Calculated properties

Cs3(B12H12)Br [R-3m], holes by HSE06 + SOC -> Seebeck coefficient S at room temperature and doping concentration 1e+18 cm⁻³ 710 μV K⁻¹, Seebeck coefficient S at room temperature and doping concentration 1e+19 cm⁻³ 512 μV K⁻¹, Seebeck coefficient S at room temperature and doping concentration 1e+20 cm⁻³ 314 μV K⁻¹, Seebeck coefficient S at room temperature and doping concentration 1e+21 cm⁻³ 122 μV K⁻¹
Ga2GeO4 [Ama2, No. 40], n-type carriers by HSE06 + SOC -> Seebeck coefficient S at room temperature and doping concentration 1e+18 cm⁻³ -609 μV K⁻¹, Seebeck coefficient S at room temperature and doping concentration 1e+19 cm⁻³ -413 μV K⁻¹, Seebeck coefficient S at room temperature and doping concentration 1e+20 cm⁻³ -236 μV K⁻¹, Seebeck coefficient S at room temperature and doping concentration 1e+21 cm⁻³ -106 μV K⁻¹
Ag5InF8 [C2/m], electrons by r2SCAN + SOC (remark: The undoped crystal's own electrons and holes change the coefficient by 10 μV/K or more up to 10¹⁸ per cm³ at 900 K, and the second set's often at heavier doping and lower temperature too. Those values hang on the gap, and on giving electrons and holes the same relaxation time. r2SCAN usually makes a gap too narrow. HSE06 gives these bands a gap of 2.23 eV) -> Seebeck coefficient S at room temperature and doping concentration 1e+18 cm⁻³ -403 μV K⁻¹, Seebeck coefficient S at room temperature and doping concentration 1e+19 cm⁻³ -212 μV K⁻¹, Seebeck coefficient S at room temperature and doping concentration 1e+20 cm⁻³ -67 μV K⁻¹
BaSr2Te3 [P-3m1, No. 164], n-type carriers by r2SCAN + SOC -> Seebeck coefficient S at room temperature and doping concentration 1e+18 cm⁻³ -486 μV K⁻¹, Seebeck coefficient S at room temperature and doping concentration 1e+19 cm⁻³ -291 μV K⁻¹, Seebeck coefficient S at room temperature and doping concentration 1e+20 cm⁻³ -118 μV K⁻¹, Seebeck coefficient S at room temperature and doping concentration 1e+21 cm⁻³ -28 μV K⁻¹
BaPdTe [I41md, No. 109], n-type carriers by HSE06 + SOC -> Seebeck coefficient S at room temperature and doping concentration 1e+18 cm⁻³ -661 μV K⁻¹, Seebeck coefficient S at room temperature and doping concentration 1e+19 cm⁻³ -464 μV K⁻¹, Seebeck coefficient S at room temperature and doping concentration 1e+20 cm⁻³ -273 μV K⁻¹, Seebeck coefficient S at room temperature and doping concentration 1e+21 cm⁻³ -115 μV K⁻¹
Ca2NbO3N [Cmc21, No. 36], positive charge carriers (holes) by HSE06 + SOC -> Seebeck coefficient S at room temperature and doping concentration 1e+18 cm⁻³ 775 μV K⁻¹, Seebeck coefficient S at room temperature and doping concentration 1e+19 cm⁻³ 577 μV K⁻¹, Seebeck coefficient S at room temperature and doping concentration 1e+20 cm⁻³ 379 μV K⁻¹, Seebeck coefficient S at room temperature and doping concentration 1e+21 cm⁻³ 189 μV K⁻¹
MgV2O6 [C2/c, No. 15], n-type carriers by r2SCAN + SOC (remark: The electrons are so heavy that they may hop rather than move in bands, which the calculation assumes) -> Seebeck coefficient S at room temperature and doping concentration 1e+18 cm⁻³ -774 μV K⁻¹, Seebeck coefficient S at room temperature and doping concentration 1e+19 cm⁻³ -576 μV K⁻¹, Seebeck coefficient S at room temperature and doping concentration 1e+20 cm⁻³ -378 μV K⁻¹, Seebeck coefficient S at room temperature and doping concentration 1e+21 cm⁻³ -184 μV K⁻¹
Sc2O2(SeO3) [P21/c, No. 14], n-type carriers by r2SCAN + SOC -> Seebeck coefficient S at room temperature and doping concentration 1e+18 cm⁻³ -608 μV K⁻¹, Seebeck coefficient S at room temperature and doping concentration 1e+19 cm⁻³ -411 μV K⁻¹, Seebeck coefficient S at room temperature and doping concentration 1e+20 cm⁻³ -221 μV K⁻¹, Seebeck coefficient S at room temperature and doping concentration 1e+21 cm⁻³ -69 μV K⁻¹